First-principles data

SevenNet-l3i5 (machine-learned potential) gives InPt5Si (space group P4/mmm) a unit cell volume of 114.3 Å³ and a number of formula units Z of 1.
r2SCAN+rVV10 predicts that Nb4RhCu (space group Cmmm) has a unit cell volume of 196.9 Å³ and a number of formula units Z of 2.
TPSS gives Ir5WV4 (space group P4/mmm) a unit cell volume of 139.4 Å³ and a number of atoms in the cell of 10.
r²SCAN gives B2NP (space group Cm) a unit cell volume (Z = 2) of 77.59 Å³.
GGA-PBEsol predicts that InLi (space group Pm-3m) has a unit cell volume of 37.24 Å³ and a number of formula units Z of 1.
PET-MAD-S 1.6 (machine-learned potential) predicts that magnesium telluride (MgTe) (space group Cmc2_1) has a unit cell volume (Z = 4) of 270.5 Å³.
r2SCAN+rVV10 gives KTi6Sb8 (space group P6/mmm) a unit cell volume of 378.3 Å³, a number of formula units Z of 1 and a volume per atom of 25.22 Å³.
r2SCAN+U predicts that MnBiNaO4 (space group P4/nmm) has a unit cell volume (Z = 2) of 171.4 Å³.